Formula; Space group; Functional; Remark; Net magnetic moment [μB per formula unit]
MgCoO₂; P4/mmm; DFT-PBEsol; other calculations of this phase find no net moment; 1.55
SiP; R3m; r²SCAN+rVV10; -; 0.00